Within r²SCAN, CeAu4Zn2 in No. 139 (remark: other calculations of this phase find no net moment) is found to have a magnetic moment of 0.98 μB/formula unit.

Mg2MnSbO6 in No. 11 was studied in r²SCAN+U, where its total spin moment per formula unit equals 0.00 μB.

Within r²SCAN, TaNSe in Pmmn is found to have a total spin moment of 0.00 μB/formula unit.

CsNaBa2U2O9 in No. 164 was studied in r²SCAN, where its net moment per formula unit equals 0.00 μB.